Within HSE06, CoNi<sub>3</sub> [I4/mmm] is found to have a volume per atom of 11.2 A^3/atom.
FeV<sub>2</sub>S<sub>4</sub> [P1] was studied in r2SCAN, where its Fe 3d electron count per atom (filled states) equals 6.3, its occupied Fe 3d band center relative to the valence band maximum equals -3.97 eV, its V 3d electron count per atom (filled states) equals 3.7, its occupied V 3d band center relative to the valence band maximum equals -2.24 eV, its S 3p electron count per atom (filled states) equals 4.7 and its occupied S 3p band center relative to the valence band maximum equals -3.94 eV.
Hf<sub>4</sub>Co<sub>2</sub>In<sub>3</sub>Ga<sub>2</sub> [P2/m] was studied in r2SCAN, where its N(E<sub>F</sub>) equals 0.32 per eV per atom.
Na2CuInF8 [P-1] was studied in r2SCAN, where its F 2p electron count per atom (filled states) equals 5.6 and its occupied F 2p band center relative to the valence band maximum equals -1.78 eV.
Ca<sub>4</sub>IrSn [C2/c] was studied in r2SCAN, where its Ir 5d electron count per atom (filled states) equals 8.8, its iridium 5d band centre (filled states only, Fermi level at zero) equals -2.09 eV, its Sn 5s electron count per atom (filled states) equals 1.7, its tin 5s band centre (filled states only, Fermi level at zero) equals -7.12 eV, its Sn 5p electron count per atom (filled states) equals 4.3 and its tin 5p band centre (filled states only, Fermi level at zero) equals -1.62 eV.
Within r2SCAN, Al<sub>4</sub>P<sub>2</sub>AsSb [Pmm2] (pressure: 1.5 GPa) is found to have a volume per atom of 22.7 A^3/atom.
A Re-for-Ta substitution (Re<sub>Ta</sub>) (3-fold site) in hexagonal perovskite Ba<sub>5</sub>Ta<sub>4</sub>O<sub>15</sub> (1/4 substitution) was studied in LDA (remark: doubtful: it includes the strain energy of another functional's geometry), where its energy of substitution equals 5.37 eV.
Holes in Ca<sub>2</sub>HfSnO<sub>6</sub> [P2<sub>1</sub>/c] was studied in r2SCAN + SOC, where its Seebeck coefficient at 900 K and a carrier concentration of 1e+18 cm⁻³ equals 907 μV K⁻¹, its Seebeck coefficient at 900 K and a carrier concentration of 1e+19 cm⁻³ equals 708 μV K⁻¹, its Seebeck coefficient at 900 K and a carrier concentration of 1e+20 cm⁻³ equals 510 μV K⁻¹ and its Seebeck coefficient at 900 K and a carrier concentration of 1e+21 cm⁻³ equals 313 μV K⁻¹.
Within r2SCAN, Sr<sub>2</sub>AuGa<sub>4</sub>Ge<sub>3</sub> [P-4m2] is found to have a volume per atom of 21.6 A^3/atom.
MoAl5 [P6322] was studied in PET-OMAD-S (machine-learned potential), where its bulk modulus B equals 127 GPa.
C<sub>14</sub>H<sub>12</sub>BBrF<sub>4</sub>O<sub>2</sub> [P-1] was studied in HSE06, where its calculated energy band gap equals 4.75 eV.
Within r2SCAN+U, Sr3Fe2ScO9 [P-3m1] is found to have a reflectivity (450 nm) of 25 %, a reflectivity (550 nm) of 18 %, a reflectivity (633 nm) of 20 % and a reflectivity (650 nm) of 20 %.
Within r2SCAN, ScZr<sub>3</sub>Ir<sub>2</sub> [Pmc2<sub>1</sub>] is found to have a mean Bader atomic volume of scandium of 12.0 Å³, a mean Bader atomic volume of zirconium of 15.3 Å³ and a mean Bader atomic volume of iridium of 32.4 Å³.
CoPb<sub>2</sub> [Fddd] was studied in PET-OMat-S (machine-learned potential), where its volume per atom equals 21.9 A^3/atom.
Within r2SCAN, LaPdAu [P-62m] is found to have an imaginary part of the dielectric constant due to interband transitions at 0.5 eV of 45, an imaginary part of the dielectric constant due to interband transitions at 0.75 eV of 44, an imaginary part of the dielectric constant due to interband transitions at 1 eV of 34, an imaginary part of the dielectric constant due to interband transitions at 1.25 eV of 26, an imaginary part of the dielectric constant due to interband transitions at 1.5 eV of 18 and an imaginary part of the dielectric constant due to interband transitions at 2 eV of 12.
CsHgBeF<sub>6</sub> [C2] was studied in HSE06, where its calculated lowest direct bandgap equals 2.06 eV and its calculated band gap including spin-orbit coupling equals 1.94 eV.
Within r2SCAN, La5Sn3O [I4/mcm] (remark: metallic, and in good metals electrons carry most of the heat) is found to have a K/G of 1.59, a longitudinal wave velocity of 3.76 km/s, a S-wave velocity V<sub>S</sub> of 2.20 km/s, an average acoustic velocity of 2.44 km/s, a θ<sub>D</sub> of 232 K and a minimum lattice thermal conductivity of 0.46 W/mK.
Ca<sub>3</sub>Ni<sub>7</sub>Zn<sub>2</sub> [R-3m] was studied in r2SCAN, where its bulk modulus B equals 107 GPa.
Within r2SCAN+rVV10, NaTlO [Pmmn] is found to have a hole effective mass along the c axis of 0.45 m0, a hole mass along the b-axis of 0.75 m0 and a hole effective mass along [100] of 2.5 m0.
TaMo<sub>2</sub>O<sub>8</sub> [Cm] was studied in r2SCAN+U, where its energy offset ΔE to the next same-spin valence band equals 1.68 eV.
Within r2SCAN, TiV2Pd [P42/mmc] is found to have a bulk modulus B of 146 GPa.
Within r2SCAN, LuMoO<sub>4</sub>Cl [P-1] (at 600 kelvin) is found to have a phonon thermal conductivity of 1.5 W/mK, a k<sub>L</sub> (no isotope scattering) of 1.5 W/mK, a polycrystalline lattice thermal conductivity (100 nm grain size) of 1.4 W/mK, a lattice thermal diffusivity of 0.67 mm²/s, a constant-volume heat capacity of 2.29 MJ/(m³ K) and an anharmonic linewidth/frequency (heat-capacity-weighted, %) of 6.2.
Within PBEsol+DMFT, Ba<sub>2</sub>IrRhSb<sub>2</sub>F<sub>2</sub> [P-4m2] is found to have a largest persistent d-electron local moment in the paramagnet of 0.085 μB, a maximum equal-time d-shell moment of 1.024 μB and a ratio of the quasiparticle effective mass to the band mass of 1.039.
Within r2SCAN, HfCo<sub>6</sub>As<sub>4</sub> [P-6m2] is found to have a shortest Co–As distance of 2.26 Å and a shortest Hf–As distance of 2.83 Å.